At the DFT-r2SCAN level, the (101) surface of Fe4Ir [I4/m] shows a work function φ of 4.20 eV.

At the DFT-r2SCAN level, a (001)-oriented ordered Hf<sub>0.75</sub>Ti<sub>0.25</sub>Si surface [Pm] (terminated by a half-occupied layer of Si, with Hf, Hf, Si and Si beneath) shows a work function φ of 4.41 eV.

According to DFT-r2SCAN, a (103)-oriented ThCr2Si2-type PuCo<sub>2</sub>Si<sub>2</sub> surface (Co-terminated, with Si beneath) has a work function φ of 3.77 eV.

At the DFT-r2SCAN level, a (10-12)-oriented B4 Nb1 Sc1 surface [P6/mmm] shows a work function φ of 4.09 eV.

According to DFT-r2SCAN, a (20-1)-oriented Co4 Fe5 Ge1 surface [C2/m] has a work function φ of 4.35 eV.

According to r2SCAN+D4+SOC, a (0001)-oriented Ag2 Au7 surface [P-31m] (14.2-Å-thick slab) (remark: doubtful) has a work function φ of 5.10 eV.

According to DFT-r2SCAN, a (131)-oriented Li1 Nd2 S3 surface [C2/m] has a work function φ of 2.69 eV.

According to DFT-r2SCAN, a (013)-oriented Mo1 Nb2 Ti3 surface [P2<sub>1</sub>/m] has a work function φ of 4.47 eV.

According to SCAN, a (010)-oriented As2 Ca1 surface [P2<sub>1</sub>/m] (7.5-Å-thick slab) has a work function φ of 4.02 eV.

At the DFT-HSE06 level, a thin film exposing the (110) face of Au1 Ca1 La1 Pd1 (ca. 10 Å thick, outermost gold exchanged for silver) shows a work function φ of 2.69 eV.

At the DFT-r2SCAN level, a (001)-oriented Si1 W1 surface [P4/nmm] shows a work function φ of 4.21 eV.

At the DFT-r2SCAN level, a (10-11)-oriented C1 Ga1 Nb2 surface [R3m] (Nb-terminated, with C beneath) shows a work function φ of 3.37 eV.

According to rMGGAC, a (100)-oriented Ir1 Nb2 Si2 surface [P4/mbm] (6.1-Å-thick slab) has a work function φ of 4.54 eV.

According to DFT-r2SCAN, a (111)-oriented Co1 Fe2 Ga1 surface [F-43m] (Fe-terminated, with Co beneath) has a work function φ of 4.16 eV.

According to r2SCAN+rVV10, the (1-10) surface of CaAs3 [P-1] has a work function φ of 4.80 eV.

At the r2SCAN+rVV10 level, the (10-1) surface of NiGeSb [P21/c] (no spin) shows a work function φ of 4.65 eV.

At the DFT-r2SCAN level, the (100) surface of W2FeB2 [P4/mbm] (ending in B over W) shows a work function φ of 4.82 eV.

According to DFT-r2SCAN, a (111)-oriented L21 Co<sub>2</sub>TaGa surface has a work function φ of 4.75 eV.

According to HSE12s, a (100)-oriented Al1 In1 Mg1 surface [P4/nmm] (10.8-Å-thick slab) has a work function φ of 3.91 eV.

At the rev-vdW-DF2 level, a (001)-oriented Ag1 Au2 Cu1 Sn2 surface [Immm] (6.8-Å-thick slab) shows a work function φ of 4.47 eV.

At the DFT-r2SCAN level, a (20-21)-oriented hexagonal ZrRuAs surface shows a work function φ of 3.96 eV.

According to v2-sregTM, a (001)-oriented In4 Mg4 Sn1 surface [I4/mmm] (8.8-Å-thick slab) has a work function φ of 3.95 eV.

According to DFT-r2SCAN, a (103)-oriented Ba1 Mn2 Sn2 surface [I4/mmm] (Mn-terminated, with Sn beneath) has a work function φ of 3.76 eV.

According to DFT-r2SCAN, the (110) surface of Fe2NiSi [Fm-3m] has a work function φ of 4.80 eV.